DFT results

a-SiAlON (25.6 at.% Si, 11.5 at.% Al, 52.3 at.% O and 10.7 at.% N)
functional: r2SCAN
remark: a learned potential made the glass
static dielectric constant: 5.560

amorphous lanthanum hafnium aluminum zirconium oxide (Hf/(La+Hf+Al+Zr) = 0.3, Al/(La+Hf+Al+Zr) = 0.18, Zr/(La+Hf+Al+Zr) = 0.07)
functional: r2SCAN
remark: a learned potential made the glass
static dielectric constant: 21.4

a-Se-As (48 at.% As, balance Se)
functional: r2SCAN
remark: a learned potential made the glass
static dielectric constant: 11.878

amorphous silicon magnesium oxide (Mg/(Si+Mg) = 0.47)
functional: r2SCAN
remark: a learned potential made the glass
static dielectric constant: 6.394

a-Te-As-Ge (16 at.% As and 15 at.% Ge, balance Te)
functional: r2SCAN
remark: a learned potential made the glass
static dielectric constant: 25.319

amorphous tantalum hafnium titanium oxide (Ta0.87Hf0.07Ti0.06O2.435)
functional: r2SCAN
remark: a learned potential made the glass
static dielectric constant: 20.888

amorphous Ti62Hf30Ta8 oxide
functional: r2SCAN
remark: a learned potential made the glass
static dielectric constant: 25.005

a-Se-Sb-Ge (34 at.% Sb and 6 at.% Ge, balance Se)
functional: r2SCAN
remark: a learned potential made the glass
static dielectric constant: 23.0

a-SiN0.149 (ρ = 2.263 g/cm³)
functional: r2SCAN
remark: a learned potential made the glass
static dielectric constant: 15.086

amorphous hafnium silicon aluminum oxide (Si/(Hf+Si+Al) = 0.31, Al/(Hf+Si+Al) = 0.06)
functional: r2SCAN
remark: a learned potential made the glass
static dielectric constant: 11.468

a-Si0.739N0.261:H (31 at.% H, ρ = 1.898 g/cm³)
functional: r2SCAN
remark: a learned potential made the glass
static dielectric constant: 9.028

a-AgSb4Se5
functional: r2SCAN
remark: a learned potential made the glass
static dielectric constant: 30.6